Calculated properties

| Formula | Space group | Case | Functional | Surface ionization potential [eV] |
|---|---|---|---|---|
| Sr2Ag2NiO2Se2 | I4/mmm | (001) surface, ending in half a plane of Ag over Se, from the bulk band edges | DFT-r2SCAN | 5.35 |